Calculated properties

Cr2O6Sr3 [No. 139] by DFT-PBEsol -> unit cell volume (Z = 2) 290.3 Å³
In8PbSn [No. 12] by DFT-HSE06 -> unit cell volume (Z = 2) 545.7 Å³